Rb2SiH2F4 [C2/m] by r2SCAN -> stiffness coefficient c$_{11}$ 56.7 GPa, stiffness coefficient c$_{12}$ 19.3 GPa, stiffness coefficient c$_{13}$ 14.8 GPa, stiffness coefficient c$_{22}$ 56.3 GPa, stiffness coefficient c$_{23}$ 16.2 GPa, stiffness coefficient c$_{33}$ 39.0 GPa
AgAu$_2$PS$_4$ [I$\bar{4}$2m] by r2SCAN -> average volume per atom 21 Å³ per atom